{"compound": "wurtz-stannite Li2CdGeS4", "method": "at 0 K, r2SCAN+rVV10", "maximum clamped Pockels coefficient r^S [pm/V]": 1.97, "constant-strain EO figure of merit n³r in the most favorable direction [pm/V]": 19.8, "max. n³r^S/ε (ε parallel to the field) [pm/V]": 2.59}